Simulation summary

- Ca2Au6Al3 (No. 167): r²SCAN ΔE_hull 0.0 meV/atom, cohesive energy (E_coh) 3.91 eV atom⁻¹, N(EF) 0.36 per eV per atom, unrenormalised electronic heat capacity coefficient 9.5 mJ/(mol K²), density ρ 10.31 g/cc, E_form (SOC) -0.705 eV atom⁻¹
- Y4Ag3Au2 (P-3m1): r²SCAN ΔE_hull 84 meV/atom, cohesive energy (E_coh) 4.07 eV atom⁻¹, N(EF) 0.71 per eV per atom, unrenormalised electronic heat capacity coefficient 15.03 mJ/(mol K²), density ρ 8.68 g/cc, E_form (SOC) -0.537 eV atom⁻¹
- Sr2CaCo3Si6 (No. 12): PBEsol+DMFT electronic specific-heat coefficient γ 29.60 mJ/(mol K²)
- Cr4MnRh15 (No. 123): r²SCAN ΔE_hull 3 meV/atom, cohesive energy (E_coh) 5.11 eV atom⁻¹, N(EF) 1.06 per eV per atom, unrenormalised electronic heat capacity coefficient 49.8 mJ/(mol K²), density ρ 11.02 g/cc
- LiRhSi2 (No. 11): PBEsol+DMFT electronic specific-heat coefficient γ 2.552 mJ/(mol K²)
- Mg2NiGa (P63/mmc): r²SCAN ΔE_hull 30 meV/atom, cohesive energy (E_coh) 2.99 eV atom⁻¹, N(EF) 0.30 per eV per atom, unrenormalised electronic heat capacity coefficient 2.80 mJ/(mol K²), density ρ 4.45 g/cc
- GdAgSi (P-62m): r²SCAN ΔE_hull 0.0 meV/atom, cohesive energy (E_coh) 4.44 eV atom⁻¹, N(EF) 0.10 per eV per atom, unrenormalised electronic heat capacity coefficient 0.72 mJ/(mol K²), density ρ 7.95 g/cc
- V4Ru3Co(1 1 0) slab (No. 123), 4.2 Å film: PBEsol+DMFT electronic specific-heat coefficient γ 34.504 mJ/(mol K²)